First-principles data

Compound, Symmetry, Functional, Result
Ta3NbV8, P3m1, DFT-r2SCAN, mean Bader charge (Ta) 0.19 e; mean Bader charge (Nb) 0.45 e; mean Bader charge (V) -0.13 e
La4Ni3Ga, Pmm2, DFT-r2SCAN, mean Bader charge (La) 1.14 e; mean Bader charge (Ni) -1.17 e; mean Bader charge (Ga) -1.06 e
Rb3Sr(PO4)2, C2/m, DFT-r2SCAN, mean Bader charge (Rb) 0.88 e; mean Bader charge (Sr) 1.68 e; mean Bader charge (P) 3.85 e; mean Bader charge (O) -1.50 e
Mo2MnB2, Immm, DFT-r2SCAN, mean Bader charge (Mo) 0.73 e; mean Bader charge (Mn) 0.33 e; mean Bader charge (B) -0.90 e
Cs6H2Br3Cl, C2/m, r²SCAN+rVV10, mean Bader charge (Cs) 0.81 e; mean Bader charge (H) -0.77 e; mean Bader charge (Br) -0.83 e; mean Bader charge (Cl) -0.85 e
Gd5CuBi3, P63/mcm, r²SCAN+rVV10, mean Bader charge (Gd) 1.23 e; mean Bader charge (Cu) -1.17 e; mean Bader charge (Bi) -1.66 e
ScCrCl6, C2, r²SCAN+U+rVV10, mean Bader charge (Sc) 2.01 e; mean Bader charge (Cr) 1.66 e; mean Bader charge (Cl) -0.61 e
Ba8Mn8O23, Amm2, r²SCAN+U, mean Bader charge (Ba) 1.62 e; mean Bader charge (Mn) 1.87 e; mean Bader charge (O) -1.22 e
KIn3I8, C2/m, r²SCAN+rVV10, mean Bader charge (K) 0.86 e; mean Bader charge (In) 1.00 e; mean Bader charge (I) -0.48 e
C8H6Mn2O6S3, P21/m, r²SCAN+rVV10, mean Bader charge (Mn) 1.03 e; mean Bader charge (H) 0.09 e; mean Bader charge (C) 0.67 e; mean Bader charge (O) -1.20 e; mean Bader charge (S) -0.26 e
Mg3Pd6Pt, P21/m, DFT-r2SCAN, mean Bader charge (Mg) 1.60 e; mean Bader charge (Pd) -0.71 e; mean Bader charge (Pt) -0.53 e
C12H8N4O9, P-1, r²SCAN+rVV10, mean Bader charge (C) 0.39 e; mean Bader charge (H) 0.28 e; mean Bader charge (O) -0.74 e; mean Bader charge (N) -0.08 e
Co3Ni2Rh2, C2/m, DFT-r2SCAN, mean Bader charge (Co) 0.19 e; mean Bader charge (Ni) 0.00 e; mean Bader charge (Rh) -0.28 e
FeCo5, P-62m, DFT-r2SCAN, mean Bader charge (Fe) 0.26 e; mean Bader charge (Co) -0.05 e
Sr2CaAu, Cmcm, DFT-r2SCAN, mean Bader charge (Sr) 1.07 e; mean Bader charge (Ca) 0.49 e; mean Bader charge (Au) -2.63 e
NbGa2, Pnma, DFT-r2SCAN, mean Bader charge (Nb) 0.75 e; mean Bader charge (Ga) -0.37 e